Computed values

Q: What does r²SCAN+rVV10 give for FrK3I4 in P2/c?
A: The heat of formation is -1.68 eV atom⁻¹.

Task: estimate the r²SCAN result for KCa2Ta3O10 in P4/mmm.
Answer: heat of formation -3.13 eV atom⁻¹

Q: What does RPA@PBEsol give for YMn2GeSi in I4mm (remark: doubtful: it includes the strain energy of another functional's geometry)?
A: The heat of formation is -0.60 eV atom⁻¹.

Task: estimate the LAK result for monoclinic nickel diphosphide.
Answer: heat of formation -0.34 eV atom⁻¹
When it is measured, the formation enthalpy is -0.578 eV/atom (298 K).

Task: estimate the HSE result for W3Fe in Cmmm.
Answer: heat of formation 0.13 eV atom⁻¹

Q: What does r²SCAN give for YMgIn2 in I-42m?
A: The heat of formation is -0.40 eV atom⁻¹.

Q: What does r²SCAN give for AgBiF4 in I41/amd?
A: The heat of formation is -2.12 eV atom⁻¹.

Task: estimate the r²SCAN+U result for Li2BaCoO4 in I-42m.
Answer: heat of formation -1.94 eV atom⁻¹

Task: estimate the r²SCAN+rVV10 result for C20H15AuN2Sn in C2/c.
Answer: heat of formation 0.10 eV atom⁻¹

Task: estimate the GGA-PBEsol result for AuBi2F8 in C2/m.
Answer: heat of formation -1.92 eV atom⁻¹

Q: What does r²SCANh give for Li7BiSe2 in Ibam?
A: The heat of formation is -1.10 eV atom⁻¹.

Q: What does r²SCAN give for LaMg2Sn2 in I4/mmm?
A: The heat of formation is -0.54 eV atom⁻¹.